AlGaN₂ (0001) with a NbAu₂ overlayer / DFT (r2SCAN) / specific interface energy γ_i: 1.51 J/m²
Si (111) with a MoSi₂ overlayer, with N segregated at the interface / DFT (r2SCAN) / specific interface energy γ_i: 1.31 J/m²